First-principles data

When minrecordite CaZnC$_2$O$_6$ is calculated with DFT-r2SCAN, the computed bandgap energy is 4.77 eV.

We ran HSEsol on NaBeAs (P$\bar{6}$m2, hexagonal) and found that its computed lowest direct bandgap is 1.91 eV, its mass density is 3.15 g cm⁻³ and its energy above the convex hull of competing phases is 24 meV per atom. Experiment gives NaBeAs (Ni2In type, P63/mmc) a density of 3.16 g/cm³ (directly measured density).

We ran DFT-r2SCAN on PtCdGe (F$\bar{4}$3m, cubic) and found that its mass density is 10.63 g cm⁻³, its energy above the convex hull of competing phases is 117 meV per atom, its E$_{coh}$ is 3.79 eV atom⁻¹ and its total DOS at the Fermi energy is 0.52 per eV per atom.

When otavite (CdCO$_3$) is calculated with PET-OMAD-S (machine-learned potential), the polycrystalline shear modulus in the Voigt-Reuss-Hill approximation is 35.62 GPa, the Hill Young's modulus E$_H$ is 95.54 GPa, the elastic stiffness c11 is 186.0 GPa, the elastic stiffness c12 is 97.02 GPa, the elastic stiffness c13 is 75.87 GPa and the elastic stiffness c33 is 98.83 GPa.

We ran DFT-PBEsol on HfNb$_4$SnC$_4$ (R$\bar{3}$m, rhombohedral) and found that its constant-volume pressure rise per kelvin at 300 K from DFT-PBEsol is 3.72 MPa/K.

We ran DFT-PBEsol on Rb$_2$AgRhBr$_6$ (P$\bar{3}$m1, trigonal) and found that its heat of formation is -0.94 eV atom⁻¹.

When MgPd(SO$_4$)$_2$ (P2$_1$/c, monoclinic) is calculated with DFT-HSE06, the computed bandgap energy is 3.23 eV.

When Pb$_5$Ta$_2$O$_8$I$_4$ (P1, triclinic) is calculated with DFT-HSE06, the computed lowest direct bandgap is 2.66 eV.